First-principles data

[r²SCAN+D4] Li4Cu(C6H4O3N)4(OH)·3H2O [P1]: density = 1.72 g/cm³, energy above competing phases = 278 meV/atom
[DFT (r2SCAN)] ScAsO4 [I41/a]: density = 4.93 g/cm³, energy above competing phases = 9 meV/atom, cohesive energy = 5.47 eV/atom
[PBE0] Cu4Al7SbO16 [P2/m]: density = 4.95 g/cm³, energy above competing phases = 88 meV/atom
[r²SCAN+U] Cu16 Ni1 O32 Y7 [P1]: density = 6.09 g/cm³, energy above competing phases = 25 meV/atom